a hexagonal MoN(101̄0)/cubic ZrOS(100) junction was studied in r2SCAN+rVV10, where its shortest interfacial contact distance equals 2.08 Å.